tetragonal MgH2, at p = 1.5 GPa | DFT (r2SCAN) (remark: doubtful) | mean linear thermal expansion coefficient at 300 K: 4.918 10⁻⁶/K | thermal expansion coefficient across the c axis at 300 K: 4.367 10⁻⁶/K | thermal expansion coefficient along the c axis at 300 K: 6.020 10⁻⁶/K | mean Grüneisen parameter at 300 K: 0.445